Computed values

Crystal; Space group; System; Functional; Result
Y2TeSe2; Immm; T = 600 K; r²SCAN+rVV10; "median speed (heat carriers along the worst direction) 1.6 km/s; median lifetime (heat carriers along the worst direction) 7.9 ps"
ZrSeS; P3m1; T = 300 K; r²SCAN+rVV10; "median speed (heat carriers along the worst direction) 1.7 km/s; median lifetime (heat carriers along the worst direction) 83 ps"
SrB2S4; P2_1/c; T = 300 K; r2SCAN; "median speed (heat carriers along the worst direction) 1.8 km/s; median lifetime (heat carriers along the worst direction) 14 ps"
TlCuHfS3; Cmcm; T = 300 K; r2SCAN; "median speed (heat carriers along the best direction) 1.9 km/s; median lifetime (heat carriers along the best direction) 3.1 ps"
monoclinic NaNiO2; -; T = 600 K; r²SCAN+U; "median speed (heat carriers along the best direction) 3.2 km/s; median lifetime (heat carriers along the best direction) 1.5 ps"
ScNb3(PO4)6; R3; at 300 K; r2SCAN; median speed (heat carriers) 2.6 km/s
SrMnSeO6; P312; T = 300 K; r²SCAN+U; "median speed (heat carriers along the best direction) 2.4 km/s; median lifetime (heat carriers along the best direction) 10 ps"
SrNb2O6; C2/m; at 600 K; r2SCAN; "median speed (heat carriers along the best direction) 2.5 km/s; median lifetime (heat carriers along the best direction) 2.0 ps"
VOBr; Pmmn; at 300 K; r²SCAN+U+rVV10; "median speed (heat carriers along the worst direction) 1.5 km/s; median lifetime (heat carriers along the worst direction) 61 ps"
LaSeF; Pnma; T = 300 K; r²SCAN+rVV10; "median speed (heat carriers along the best direction) 1.8 km/s; median lifetime (heat carriers along the best direction) 9.0 ps"
GaCrSe3; Pnma; T = 300 K; r2SCAN; "median speed (heat carriers along the worst direction) 1.5 km/s; median lifetime (heat carriers along the worst direction) 96 ps"
Sr2InRh3O8; R3m; T = 300 K; r2SCAN; "median speed (heat carriers along the worst direction) 2.8 km/s; median lifetime (heat carriers along the worst direction) 6.3 ps"